Simulation summary

With PET-OMat-S (machine-learned potential), we obtain for tetragonal LaO4Ta (I41/amd) (cell parameters taken from LaVO4) a lowest optical phonon frequency at Γ (imaginary shown as negative) of -51.75 cm^-1. With r2SCAN+rVV10, we obtain for hexagonal AcPdSb (P63/mmc) a reflection dip wavelength λ_dip of 450 nm and a dip reflectance of 35 %. Calculations on monoclinic BiHgKS3 (P21/m) with r2SCAN+rVV10 yield a shortest Hg–S bond length of 2.53 Å, a shortest Bi–S bond length of 2.57 Å and a shortest K–S bond length of 3.22 Å. With r2SCAN, we obtain for triclinic Cu3La8O16 (P1) a B of 144 GPa. Calculations on monoclinic ClHSTl2 (P21/m) with r2SCAN+rVV10 yield a S quadrupolar coupling constant CQ (absolute value) of 26.7 MHz, a highest NQR transition frequency for S of 13.3 MHz, a main component Vzz of the EFG tensor at Cl of 1.97 ×10²¹ V/m², a Cl-site field-gradient asymmetry parameter of 0.21, a Cl quadrupolar coupling constant CQ (absolute value) of 3.89 MHz and a highest NQR transition frequency for Cl of 1.96 MHz. Calculations on H_{i} in orthorhombic Ba2InSbSe5 (Cmc21) (defect formation energy minimized over growth conditions) with r2SCAN+rVV10 with HSE06 band edges (remark: By its imaginary polar vibration the perfect crystal would distort at 0 K, and these numbers are for the undistorted form) yield an E_form at the VBM (q = +1) of 0.49 eV and an E_form at the VBM (q = -1) of 2.54 eV. With r2SCAN shifted to the HSE06 gap, we obtain for orthorhombic Li2MgSe4Si (Pmn21) a refractive index extrapolated to infinite wavelength of 2.15, a high-frequency dielectric constant ε∞ of 4.63, an index of refraction at 589 nm of 2.24, a static electronic birefringence of 0.014, an optical anisotropy Δn (589 nm) of 0.017 and a V-number of 18. Calculations on L12 FePd3 (Pm-3m) with PBEsol+DMFT yield a largest lasting magnetic moment of any d shell in the paramagnetic regime of 3.021 μ_B and a maximum instantaneous local moment of a d shell of 3.125 μ_B. With r2SCAN, we obtain for hexagonal Ca10Pt7Si3 (P63/mcm) a DOS at EF of 0.19 per eV per atom. Calculations on antiperovskite Ca3OSn (Pm-3m) with r2SCAN yield a total magnetic moment per atom of 0.00 μ_B/atom. With r2SCAN, we obtain for trigonal Bi2O6Sc (P321) an ε2 at 3 eV excluding the intraband (Drude) term of 3.3 and an ε2 at 5 eV excluding the intraband (Drude) term of 3.0. With r2SCAN0, we obtain for chalcopyrite P2SiZn a G (polycrystalline average) of 61.5 GPa, an isotropic Young's modulus of 152 GPa, an isotropic Poisson ratio ν of 0.239, a c11 of 155 GPa, a c12 of 64.4 GPa and a c13 of 71.3 GPa. Calculations on Mn_{Sb} in monoclinic Cd2K3O6Sb (C2/m) with r2SCAN with HSE06 band edges yield a zero-phonon energy for electron capture at a centre of charge 0 of 2.01 eV, a Franck–Condon shift for electron capture at charge 0 of 0.50 eV, an average phonon energy for electron capture in charge state 0 of 57 meV, a lower limit of the Huang-Rhys parameter for electron capture at q = 0 of 8.8, a classical NMP barrier (e⁻ capture, initial charge state 0) of 1.13 eV and an Eem (radiative e⁻ capture, initial charge 0) of 1.51 eV. With r2SCAN, we obtain for hexagonal MoNiP (P-62m) a dimensionless electron–phonon coupling (EPC) strength λ of 0.78, a relative contribution of the three lowest phonon branches to λ of 20 %, a superconducting transition temperature of 9.1 K, an anisotropic Tc of 8.9 K, a critical temperature Tc estimated with McMillan's equation of 9.7 K and a critical temperature Tc estimated with the Allen–Dynes equation of 10 K. In experiments on it, the superconducting temperature is 15.5 K (Fe2P type, resistivity). Calculations on monoclinic O2Sr (C2/c) (T/K = 300) with r2SCAN yield a phonon frequency at 50% of cumulative κ_lat (grain size 100 nm) of 93 cm^-1 and a phonon frequency at 90% of cumulative κ_lat (grain size 100 nm) of 197 cm^-1. With HSE06, we obtain for the (0001) surface of Cu3TaTe3Se (R3m) (ending in 3 Cu over Se, from the bulk band edges) a surface IP of 6.03 eV. Calculations on a triclinic Bi4O7(110) slab (P-1) with r2SCAN+rVV10 yield a surface IP of 5.14 eV. Calculations on hexagonal Mo2NbS8Ti (P-6m2) (cell parameters taken from ZrNbMo2S8) with GFN1-xTB (tight binding) yield a density of states within about 0.4 eV of the Fermi energy of 0.394 states/eV per atom. With HSE06+SOC, we obtain for MgS/Cd0.4375Mg0.5625S on Cd0.4375Mg0.5625S(001) a band offset CBM(Cd0.4375Mg0.5625S) − CBM(MgS) of -0.761 eV, a band offset VBM(MgS) − VBM(Cd0.4375Mg0.5625S) of -0.398 eV, a calculated Eg(MgS) of 4.43 eV and a calculated Eg(Cd0.4375Mg0.5625S) of 3.27 eV. Calculations on rhombohedral AgS3SeSn2 (R-3m) with r2SCAN+rVV10 yield a volume of 23.8 Å3/atom. With r2SCAN, we obtain for CaBiO3 (C2/m) a b-axis hole mass mh,b of 0.66 mₑ, a mh* (12° from c) of 0.99 mₑ and a hole mass 12° off the bc-plane normal of 3.4 mₑ. Calculations on cubic LiPd2 (Fd-3m) with MS0 yield a volume of 16.0 Å3/atom. With r2SCAN+rVV10, we obtain for tetragonal Ba8Bi5Pd (I-4) a bulk modulus B0 of 27 GPa. With EAM (force field), we obtain for CoNiCu10 (C2/m) a bulk modulus B0 of 134 GPa. With r2SCAN, we obtain for monoclinic Ge2Sr3Zn4 (C2/m) a single-crystal elastic constant C11 of 79.6 GPa, a single-crystal elastic constant C12 of 28.3 GPa, a single-crystal elastic constant C13 of 24.9 GPa, a single-crystal elastic constant C22 of 109 GPa, a single-crystal elastic constant C23 of 25.2 GPa and a single-crystal elastic constant C33 of 92.1 GPa. Calculations on triclinic CKN6O2 (P-1) with r2SCAN yield a shortest O–N bond length of 1.24 Å, a first-neighbor distance r(N–N) of 1.29 Å, a shortest C–N bond length of 1.32 Å and a shortest K–O bond length of 2.77 Å. Calculations on rhombohedral Au2PdY4Zn (R-3m) (-1% uniaxial strain parallel to [11-20]) with HSE06 yield a density of states within about 0.2 eV of the Fermi energy of 0.443 states/eV per atom. With r2SCAN, we obtain for rhombohedral CoCu5Pt (R3m) (+2.4% biaxial strain parallel to (0001)) a density of states within about 0.2 eV of the Fermi energy of 0.436 states/eV per atom, a DOS spin polarization near EF of -27.28 %, a max. atomic spin moment ms of 1.998 μ_B and an average in-plane normal stress (+ tensile, − compressive) of 7.646 GPa. With HSE06+SOC, we obtain for holes in MgZnS2 (Pmc21) a Seebeck coefficient at 900 K and a carrier concentration of 1e+18 cm⁻³ of 772 μV/K, a Seebeck coefficient at 900 K and a carrier concentration of 1e+19 cm⁻³ of 574 μV/K, a Seebeck coefficient at 900 K and a carrier concentration of 1e+20 cm⁻³ of 377 μV/K and a Seebeck coefficient at 900 K and a carrier concentration of 1e+21 cm⁻³ of 189 μV/K. Calculations on tetragonal O5PdTe2 (P-421m) with HSE06+D3 yield a calculated VBM–CBM gap of 3.13 eV. Calculations on Ge0.25Sb0.42Te0.33 glass with r2SCAN with HSE06's shift (remark: a learned potential made the glass; this method failed a lab check: Tauc gap, between like materials) yield a calculated optical band gap (Tauc) of 0.323 eV. With PBEsol, we obtain for Ag2PtCuAl2 (C2) (remark: doubtful: the cells may differ in a second way, such as a distortion that only some of them made, so their differences needn't come from the stated change) an electron-phonon coupling strength λ of 0.404 and an electron mean free path at room temperature of 8.920 nm.